crystal & symmetry & method & result & expt. \\
\hline
tetragonal Au1 Ca2 Ge4 Pt3 & P-4m2, tetragonal & r²SCAN & mean Bader charge (Ca) 1.46 e; mean Bader charge (Pt) -1.16 e; mean Bader charge (Au) -0.69 e; mean Bader charge (Ge) 0.31 e & - \\
tetragonal B1 P1 & P4$_{2}$/mnm, tetragonal & HSE & computed band gap 1.05 eV & B1 P1 (F-43m): band gap = 2.1 eV (indirect) \\